{"formula": "ordered Ga0.5Al1.5NP", "sg": "Pm, monoclinic", "case": "ε_[001] = +4.5%, uniaxial", "xc": "PBEsol on HSE06 bands + spin-orbit coupling", "direction-averaged hole drift mobility at 300 K [cm2/V·s]": 132.8, "longitudinal hole mobility μ_h (along the stress, T = 300 K) [cm2/V·s]": 15.14, "average hole mobility perpendicular to the stress at 300 K [cm2/V·s]": 191.7}